Simulation summary

- cinnabar HgTe (P3121): G₀W₀@r²SCAN (with r²SCAN's spin-orbit coupling added) computed spin-orbit-corrected G0W0 minimum direct gap 1.01 eV, computed offset of the smallest direct gap above the band gap in G0W0 with SOC 0.07 eV
- Al2WO6 (P-31m): G₀W₀@r²SCAN (with r²SCAN's spin-orbit coupling added) computed spin-orbit-corrected G0W0 minimum direct gap 4.53 eV, computed offset of the smallest direct gap above the band gap in G0W0 with SOC 0.47 eV